1. Ba₄Ga₄SnSe₁₂ (P4̄2₁c): B3LYP calculated VBM–CBM gap 2.54 eV [observed: band gap = 2.16 eV (tetragonal)]